First-principles data

* Ba4SrCa3 (space group Pmn21): r²SCAN total magnetic moment 0.07 μB per formula unit
* monoclinic As2CaEuGe (space group Cm): HSE06 (remark: another spin order may be lower) total magnetic moment 7.0 μB per formula unit
* monoclinic Hf2Mg3S8Ta2 (space group P2/m): PBEsol total magnetic moment 0.00 μB per formula unit
* trigonal Cd3Cl6Se8W4 (space group P312): r²SCAN total magnetic moment 0.00 μB per formula unit
* orthorhombic Al4Fe3Pt (space group Pmmm): r²SCAN total magnetic moment 0.00 μB per formula unit
* tetragonal AuO6Ru2Y (space group P4/nbm): r²SCAN total magnetic moment 0.00 μB per formula unit
* triclinic B4Cu4Se7Te (space group P1): HSE06 total magnetic moment 0.00 μB per formula unit
* monoclinic As2Os3S4 (space group P21/c): r²SCAN total magnetic moment 0.00 μB per formula unit
* cubic Hf2LiS4 (space group Fd-3m): r2SCAN+rVV10 total magnetic moment 0.00 μB per formula unit
* hexagonal MoS2Se2V (space group P-6m2): PBEsol total magnetic moment 0.77 μB per formula unit
* monoclinic Ir2MgSr2 (space group C2/c): r²SCAN total magnetic moment 0.39 μB per formula unit
* CrFeCoSn (space group F-43m): PBEsol (remark: doubtful; another spin order may be lower) total magnetic moment 2.55 μB per formula unit
* monoclinic Ho5O12Rh2 (space group C2/m): r²SCAN (remark: 4f moments left out; the magnetic order is undecided) total magnetic moment 3.00 μB per formula unit
* monoclinic BrMo3Se2 (space group P21/m): rev-vdW-DF2 total magnetic moment 0.00 μB per formula unit
* orthorhombic Cu2F6Ga (space group Pnnm): r²SCAN total magnetic moment 1.00 μB per formula unit
* orthorhombic Ba2NiO4 (space group Pmn21): r2SCAN+U total magnetic moment 0.00 μB per formula unit